Simulation summary

## trigonal HfZrTiN3 (No. 156)
DFT-PBEsol results
conventional cell volume: 65.15 Å³
number of atoms in the cell: 6
volume per atom: 10.86 Å³

## monoclinic HfTiNb2O8 (No. 8)
DFT-r2SCAN results
cell volume: 300.9 Å³
number of formula units Z: 2
volume per atom: 12.54 Å³

## Li3Ni4O7 (R3)
DFT-r2SCAN results
cell volume V (hexagonal axes, Z = 3): 351.5 Å³
volume per atom: 8.370 Å³

## α-Sn (Fd-3m)
PET-OMAD-S (machine-learned potential) results
volume of the unit cell (8 atoms): 278.4 Å³

## orthorhombic tridymite (SiO2) (C2221)
MS2 results
volume of the conventional unit cell (24 atoms): 365.4 Å³

## rock-salt BaTe (Fm-3m)
rSCAN results
cell volume V: 354.4 Å³
number of atoms in the cell: 8

## CsDyZnTe3 (Cmcm)
DFT-r2SCAN results
volume of the unit cell: 882.5 Å³
number of atoms in the cell: 24

## tetragonal Hf2TiNbN4 (No. 119)
DFT-PBEsol results
unit cell volume: 171.5 Å³
number of atoms in the cell: 16

## monoclinic Mg3Zn3S2Se4 (No. 8)
DFT-PBEsol results
unit cell volume (Z = 2): 552.5 Å³

## monoclinic B2SeS (No. 11)
DFT-HSE06 results
unit-cell volume: 138.8 Å³
number of formula units Z: 2

## orthorhombic DyNiIn2 (No. 63)
DFT-r2SCAN results
cell volume V (16 atoms): 327.0 Å³

## monoclinic K2NpO2Br4 (No. 12)
r²SCAN+U results
volume of the unit cell: 529.4 Å³
number of atoms in the cell: 18
volume per atom: 29.41 Å³

## tetragonal BaScNi2Si2 (No. 99)
DFT-r2SCAN results
unit cell volume (6 atoms): 122.2 Å³

## orthorhombic TiSi3O8 (No. 65)
r²SCAN-L results
volume of the unit cell: 203.5 Å³
number of atoms in the cell: 24

## monoclinic La2NiPtSi2 (No. 7)
MACE-MPA-0 (machine-learned potential) results
cell volume V (12 atoms): 258.8 Å³
volume per atom: 21.57 Å³

## ScB3N4 (P-43m)
DFT-HSE06 results
volume of the unit cell (8 atoms): 61.94 Å³

## rhombohedral SrZr(BO3)2 (No. 148)
DFT-r2SCAN results
cell volume V (hexagonal axes, 30 atoms): 367.5 Å³

## Ti3P (P42/n)
DFT-r2SCAN results
unit-cell volume: 491.5 Å³
number of atoms in the cell: 32
volume per atom: 15.36 Å³

## trigonal ordered In0.25Ga0.25Al0.5N (No. 156)
DFT-PBEsol results
conventional cell volume: 95.07 Å³
number of atoms in the cell: 8
volume per atom: 11.88 Å³

## In2GaAl2BAs6 (Cm)
DFT-r2SCAN results
volume of the unit cell (Z = 2): 548.3 Å³

## Pd8In2Sb (P4/mmm)
DFT-r2SCAN results
cell volume: 185.2 Å³
number of atoms in the cell: 11

## orthorhombic Ca4AuGe3 (No. 25)
DFT-r2SCAN results
unit cell volume: 200.6 Å³
number of formula units Z: 1

## Ti4NbCo (P4/mmm)
DFT-PBEsol results
unit cell volume (6 atoms): 92.31 Å³
volume per atom: 15.38 Å³

## Hg2ZnTe3 (P3m1)
Stillinger-Weber (force field) results
unit-cell volume (6 atoms): 190.6 Å³

## SrPt2 (Fd-3m)
DFT-r2SCAN results
unit cell volume: 477.8 Å³
number of atoms in the cell: 24
volume per atom: 19.91 Å³

## tetragonal CaAl12 (No. 139)
DFT-r2SCAN results
volume of the conventional unit cell (Z = 2): 458.6 Å³

## tetragonal ReNi4 (No. 87)
DFT-HSE06 results
unit cell volume: 110.7 Å³
number of formula units Z: 2
volume per atom: 11.07 Å³

## tetragonal MoGaO4 (No. 109)
MACE-MPA-0 (machine-learned potential) results
unit cell volume (24 atoms): 267.3 Å³

## cubic RuAu7 (No. 225)
DFT-r2SCAN results
unit cell volume (Z = 4): 545.0 Å³
volume per atom: 17.03 Å³

## rhombohedral SrAg4Sb2 (No. 166)
revPBE results
cell volume (hexagonal axes): 525.2 Å³
number of formula units Z: 3

## fcc Pd
WC results
unit cell volume: 58.88 Å³
number of atoms in the cell: 4

## MoAuAl (I4mm)
rSCAN results
volume of the unit cell (6 atoms): 94.83 Å³